DFT results

We ran r²SCAN on ZrTiN (space group Imma) and found that its unit-cell volume is 174.4 Å³ and its number of formula units Z is 4. We ran HSE on ordered Sr1.5Ca0.5Li (space group P4/mmm, No. 123) and found that its unit-cell volume (6 atoms) is 258.5 Å³ and its volume per atom is 43.09 Å³.